When yttrium dialuminide (Fd-3m) is calculated with DFT-r2SCAN, the compression modulus is 86 GPa. Experimentally, YAl2 (Fd-3m) has a bulk modulus of 80 GPa.
When free carriers (electrons) in Ag<sub>2</sub>BaSe<sub>2</sub> (P-3m1) is calculated with HSE06 + spin-orbit coupling, the absolute Seebeck coefficient S(T = 900 K) at doping level N = 1e+18 cm⁻³ is -411 uV/K, the absolute Seebeck coefficient S(T = 900 K) at doping level N = 1e+19 cm⁻³ is -222 uV/K and the absolute Seebeck coefficient S(T = 900 K) at doping level N = 1e+20 cm⁻³ is -81 uV/K.
We ran DFT-r2SCAN on LiTlPdF₆ (P4₂nm, no. 102) and found that its modulus of the Pd atomic spin moment with SO coupling is 1.41 Bohr magnetons.
When IrLaScSr<sub>2</sub> (P4/mmm) is calculated with DFT-HSE06, the theoretical band gap is 0.00 eV.
We ran DFT-HSE06 on dysprosium oxymolybdate (C2/c) (remark: 4f levels left out) and found that its theoretical band gap is 3.35 eV.
We ran r²SCAN+rVV10 on Sr<sub>3</sub>Ba<sub>2</sub>As<sub>3</sub> (P6<sub>3</sub>/mcm) and found that its log-log slope of magnetic moment versus volume is -0.28 and its bulk modulus (K) is 29.8 GPa.
We ran r²SCAN+rVV10 on PbC<sub>12</sub>N<sub>4</sub>H<sub>10</sub>Cl<sub>2</sub> (P-1) and found that its in-plane electron mass is 2.4 mₑ, its electron DOS mass m<sub>de</sub> is 4.1 mₑ, its 300 K effective density of conduction-band states N<sub>C</sub> is 2.1e+20 cm^-3, its energy separation to the next conduction band is 1.00 eV, its hole effective mass is 3.8 mₑ and its in-plane hole effective mass is 4.6 mₑ.
We ran DFT-r2SCAN on MgSb2O6 (P42/mnm) and found that its elastic constant C<sub>11</sub> is 254 GPa, its elastic constant C<sub>12</sub> is 155 GPa, its elastic constant C<sub>13</sub> is 119 GPa, its elastic constant C<sub>33</sub> is 411 GPa, its elastic constant C<sub>44</sub> is 107 GPa and its elastic constant C<sub>66</sub> is 200 GPa.
We ran DFT-r2SCAN on InAuTi (P6<sub>3</sub>/mmc) and found that its modulus of the Ti atomic spin moment with SO coupling is 1.22 Bohr magnetons.
When Y<sub>8</sub>CSe<sub>3</sub>S<sub>3</sub> (R-3m) is calculated with DFT-r2SCAN, the occupied S 3p band center relative to the Fermi level is -5.48 eV.
When Pd3Au2Sn2 (R-3m) is calculated with DFT-r2SCAN, the hyperbolic bandwidth is 0.00 eV and the average interband dielectric loss factor ε″ over the 800–2500 nm band is 26.
We ran r²SCAN+rVV10 on non-crystalline tin aluminum indium oxide (Sn<sub>0.58</sub>Al<sub>0.23</sub>In<sub>0.19</sub>O<sub>1.79</sub>) (remark: a learned potential made the glass; this method failed its lab check; its conductivities tend to be low) and found that its AF thermal conductivity at 100 K is 0.424 W/m·K, its AF thermal conductivity at 150 K is 0.581 W/m·K, its AF thermal conductivity at 200 K is 0.695 W/m·K, its AF thermal conductivity at 250 K is 0.777 W/m·K, its AF thermal conductivity at 400 K is 0.908 W/m·K and its AF thermal conductivity at 500 K is 0.948 W/m·K.
We ran DFT-r2SCAN on GaPdMgY (F-43m) and found that its NN Mg–Pd separation is 2.94 Å, its NN Y–Ga separation is 2.94 Å and its NN Y–Pd separation is 2.94 Å.
We ran PBEsol+DMFT on the PdIrLa<sub>2</sub> (110) surface (Fm-3m) (7.6 Å film) and found that its maximum PM-phase persistent d-shell moment is 0.011 Bohr magnetons, its largest instantaneous d-shell moment m<sub>inst</sub> is 0.747 Bohr magnetons and its effective mass enhancement is 1.001.
We ran optPBE-vdW on In3Ga (Pm-3m) (on the lattice of Mg3Ga) and found that its frequency of the lowest Γ-point optical mode (negative values denote imaginary frequencies) is 70.81 cm-1.
We ran DFT-HSE06 on NaBa2AcSe4 (P2/m) and found that its theoretical band gap is 2.28 eV.